crystal & symmetry & case & functional & remark & result \\
\hline
half-Heusler ZrPdSn & - & - & DFT-r2SCAN & - & C11 199 GPa; C12 94.3 GPa; C44 69.2 GPa \\
Ba2CuGa3Al4 & P-4m2, No. 115 & - & DFT-r2SCAN & - & imaginary part of the interband dielectric function at 0.5 eV 56; imaginary part of the interband dielectric function at 0.75 eV 38; imaginary part of the interband dielectric function at 1 eV 25; imaginary part of the interband dielectric function at 1.25 eV 20; imaginary part of the interband dielectric function at 1.5 eV 22; imaginary part of the interband dielectric function at 2 eV 25 \\
Ti3GaC & Pm-3m, No. 221 & - & DFT-r2SCAN & - & mass density 5.25 g/cc; energy relative to competing phases 54 meV per atom; cohesion energy 5.61 eV/atom; DOS at EF 0.56 per eV per atom \\
Ga1.25Al0.75O3 & C2/m & random alloy & DFT-HSE06 & - & calculated band gap with SOC 4.89 eV; calculated lowest direct bandgap 5.01 eV; calculated bandgap bowing coefficient b 0.84 eV \\
Ba24CoSn7O40 & I-4 & - & DFT-r2SCAN & the magnetic order is undecided & maximum on-site magnetic moment 2.93 μ_B; saturation magnetic polarisation Js 0.04 T; energetic preference for ferromagnetism over the lowest-lying alternative ordering 0.0 meV per magnetic atom \\
Ba2Ga2Sn3 & C2/m, No. 12 & - & DFT-r2SCAN & - & DOS at the Fermi level 0.34 per eV per atom \\
Al2SiTe & I-42d, No. 122 & - & DD-RSH-CAM with spin-orbit coupling & - & calculated DD-RSH-CAM Eg(min. direct) − Eg(fundamental) 0.00 eV \\
PdSc6S4 & Cmcm, No. 63 & - & DFT-r2SCAN & metallic, and in good metals electrons carry most of the heat & Pugh's ductility index (B/G) 1.81; longitudinal sound velocity 6.50 km/s; sound velocity vT (shear mode) 3.67 km/s; average sound velocity 4.08 km/s; Debye temp. 457 K; minimum lattice contribution to the thermal conductivity 1.1 W/(m K) \\
CdIn4As4S & R3m, No. 160 & V_As defect, 3a site at x = 0, y = 0, z = 0.95, growth conditions giving the lowest defect formation energy & r²SCAN+rVV10 with HSE06 band edges & further charges may be stable & defect formation energy at the valence band maximum (q = +3) 1.40 eV; defect formation energy at the valence band maximum (q = +1) 1.35 eV; defect formation energy at the valence band maximum (q = 0) 1.81 eV \\
Ti5Cu3Al2 & P3m1 & - & DFT-PBEsol & - & density of states within about 0.4 eV of the Fermi energy 0.843 states/eV per atom \\
strontium peroxide & Cmcm, No. 63 & +0.75% axial strain in the [001] direction & DFT-PBEsol & - & strain energy per atom 0.443 meV per atom; σ (uniaxial, tension positive) 1.102 GPa \\
MgAu2Sn & Pm, No. 6 & - & DFT-r2SCAN & - & per-atom electron population of the occupied Au(5d) states 9.7; occupied Au 5d band centre relative to EF -5.07 eV; per-atom electron population of the occupied Sn(5s) states 1.7; occupied Sn 5s band centre relative to EF -7.31 eV; per-atom electron population of the occupied Sn(5p) states 2.9; occupied Sn 5p band centre relative to EF -3.82 eV \\
La2ZnGa3Al4 & P-4m2, No. 115 & - & DFT-r2SCAN & - & real part ε1 of the complex permittivity for 633 nm light -2.0; imaginary part of the dielectric function at 633 nm 28 \\
GaP (110)/CaBr2 (110) heterostructure & - & - & r²SCAN+rVV10 with HSE06 band edges & - & barrier height for holes going from GaP to CaBr2 2.24 eV; barrier height for electrons going from CaBr2 to GaP -1.43 eV \\
LaAgIn5 & P4/mmm, No. 123 & - & DFT-HSE06 & - & stiffness matrix element C33 90.47 GPa; stiffness matrix element C44 16.07 GPa; ν_VRH 0.316; aggregate compressional wave velocity VP 3.335 km/s; aggregate shear-wave velocity VS 1.731 km/s; Debye temperature from elastic wave velocities 194.7 K \\
Au2SnSb & P4/mmm, No. 123 & - & DFT-r2SCAN & - & CIELAB lightness 92; CIELAB a* -2; CIELAB b* -2; CIELAB chroma 2 \\